Simulation summary

| Compound | Symmetry | Functional | Remark | Result |
|---|---|---|---|---|
| monoclinic GeSSeSn | Cm | MACE-MPA-0 (machine-learned potential) | - | unit cell volume 419.5 Å³; number of atoms in the cell 16 |
| BaCu3O4 | Cmmm | r²SCAN | - | unit cell volume 239.0 Å³; number of formula units Z 2 |
| rhombohedral AcBi$_{16}$O$_{48}$Sc$_{15}$ | R3 | r2SCANh | - | unit cell volume (hexagonal axes) 3384 Å³; number of formula units Z 3 |
| orthorhombic Li$_{3}$NaS$_{2}$Se$_{2}$Zr | Cmm2 | r²SCAN | - | unit cell volume 467.5 Å³; number of atoms in the cell 18; volume per atom 25.97 Å³ |
| trigonal HfSe$_{3}$TeV | P3m1 | rVV10 | - | unit cell volume 147.4 Å³; number of atoms in the cell 6; volume per atom 24.56 Å³ |
| trigonal LiS$_{6}$Ti$_{3}$ | P$\bar{3}$m1 | GFN1-xTB (tight binding) | doubtful: it relaxed to a cell whose proportions differ from the given one's by over 8% | unit cell volume (10 atoms) 160.2 Å³ |
| cubic GdPd$_{6}$Pt | Fm$\bar{3}$m | GGA-PBE | - | unit cell volume (Z = 4) 526.4 Å³ |
| Co2ReGa | Fm-3m | GGA-PBEsol | - | unit cell volume 195.7 Å³; number of formula units Z 4; volume per atom 12.23 Å³ |
| WSSe | P3m1 | rev-vdW-DF2 | - | unit cell volume 230.9 Å³; number of atoms in the cell 12; volume per atom 19.24 Å³ |
| Mg3B2O6 | Pnnm | MACE-MPA-0 (machine-learned potential) | - | unit cell volume (Z = 2) 211.6 Å³ |
| tetragonal Ce$_{3}$GeO$_{8}$ | I$\bar{4}$2m | r²SCAN | - | unit cell volume (24 atoms) 313.4 Å³ |
| cubic CrCuFe$_{4}$ | F$\bar{4}$3m | GGA-PBEsol | doubtful | unit cell volume (Z = 4) 271.3 Å³ |
| lithium potassium rubidium fluoride (LiK2Rb2F5) | No. 12 | GGA-PBEsol | - | unit cell volume 365.3 Å³; number of formula units Z 2 |
| tetragonal tin(IV) selenide | I$\bar{4}$2d | GGA-PBE | - | unit cell volume 415.2 Å³; number of atoms in the cell 12 |
| orthorhombic HfO$_{8}$Ti$_{2}$Zr | Imm2 | SevenNet-0 (machine-learned potential) | - | unit cell volume (24 atoms) 285.0 Å³ |
| orthorhombic HfTh | Pnma | r²SCAN | - | unit cell volume (8 atoms) 218.5 Å³; volume per atom 27.31 Å³ |